DFT results

| Crystal | Symmetry | Theory | Mean hole mass [mₑ] |
|---|---|---|---|
| Rb4TiO4 | #82 | r2SCAN, averaged at 300 K | 18.07 |